Compound & Space group & Functional & Result \\
\hline
La4AgPdNi6As8 & I-42m & MACE-MPA-0 (machine-learned potential) & cell volume (40 atoms) 724.9 Å³ \\
Mg2Ge2P3As & Pm & HSE06 & cell volume 366.3 Å³; number of formula units Z 2 \\
BaSrAlGa3O8 & P3 & r²SCAN & conventional cell volume 200.3 Å³; number of formula units Z 1; volume per atom 14.31 Å³ \\
Al3Pt & R-3m & PET-OMat-S (machine-learned potential) & cell volume V (hexagonal axes) 191.9 Å³; number of atoms in the cell 12; volume per atom 16.00 Å³ \\
AsNi7 & Fm-3m & r²SCAN & volume of the conventional unit cell 347.8 Å³; number of formula units Z 4; volume per atom 10.87 Å³ \\
CoNiSe2 & P-3m1 & MACE-MPA-0 (machine-learned potential) & volume of the unit cell (4 atoms) 61.71 Å³; volume per atom 15.43 Å³ \\
CsGeSe4Sm & P212121 & PBE+D3 & volume of the unit cell 863.8 Å³; number of formula units Z 4 \\
F2RuS & P21 & r2SCAN+rVV10 & unit cell volume 699.4 Å³; number of atoms in the cell 48 \\